DFT results

[DFT (r2SCAN)] CaAl2O7B2 (R32): rigidity modulus = 34.7 GPa, E-modulus = 93.5 GPa, Poisson's ratio = 0.35, volumetric mass density = 2.41 g/cm^3, hydrostatic bulk modulus = 100 GPa, universal anisotropy index (5G_V/G_R + K_V/K_R − 6) = 4.3
[DFT (r2SCAN)] CrWY2Si2C (Cm): rigidity modulus = 84.9 GPa, E-modulus = 210 GPa, Poisson's ratio = 0.24, volumetric mass density = 6.79 g/cm^3, hydrostatic bulk modulus = 133 GPa, universal anisotropy index (5G_V/G_R + K_V/K_R − 6) = 0.41